formula	symmetry	functional	result
CsTl₃(SeO₃)₂	P-3, no. 147	r²SCAN	Se–O nearest-neighbor distance 1.70 angstrom; Tl–O nearest-neighbor distance 2.71 angstrom; Cs–O nearest-neighbor distance 3.00 angstrom
IrBr₂Cl₂	P2/m, no. 10	r2SCAN+rVV10	Ir–Cl nearest-neighbor distance 2.29 angstrom; Ir–Br nearest-neighbor distance 2.43 angstrom